isotropic Eliashberg theory in r²SCAN run on YLa3Si8 [P-4m2, no. 115], spin-orbit: if heavy finished: Tc (isotropic Migdal–Eliashberg) = 2.5 K